Computed values

CdSn3Se4 [R-3m]; GGA-PBEsol; cell volume V (hexagonal axes): 608.3 Å³; number of formula units Z: 3; volume per atom: 25.35 Å³
Ta2NbHfN4 [Pmm2]; HSE; volume of the conventional unit cell (Z = 1): 87.61 Å³
Sr2ScTaO6 [P4/mmm]; GGA-PBE; volume of the unit cell: 135.5 Å³; number of formula units Z: 1
SnSi2 [I41/amd, no. 141]; GGA-PBEsol; unit cell volume: 230.2 Å³; number of formula units Z: 4
L12 ScRh3; PET-OMat-S (machine-learned potential); volume of the unit cell: 60.52 Å³; number of atoms in the cell: 4
TiNb2S6 [P-3m1]; vdW-DF3-opt2; unit cell volume: 167.4 Å³; number of atoms in the cell: 9
Bi7O12 [R-3, no. 148]; r²SCAN; volume of the conventional unit cell (hexagonal axes): 893.2 Å³; number of atoms in the cell: 57; volume per atom: 15.67 Å³
HfTiAg2 [P4mm, no. 99]; r²SCAN; cell volume: 72.38 Å³; number of atoms in the cell: 4